Computed values

Formula & Space group & Functional & Result \\
\hline
Cs2LiSbCl6 & Fm-3m & PET-OMat-S+D3(BJ) (machine-learned potential) & conventional cell volume (40 atoms) 1148 Å³ \\
WNi2 & Cmcm & r2SCAN & conventional cell volume (12 atoms) 145.1 Å³ \\
CsCo(CO3)2 & R-3 & r2SCAN & conventional cell volume (hexagonal axes, Z = 3) 388.8 Å³; volume per atom 12.96 Å³ \\
ordered CdSe0.5Te0.5 & P3m1 & AM05 & conventional cell volume (4 atoms) 124.6 Å³; volume per atom 31.15 Å³ \\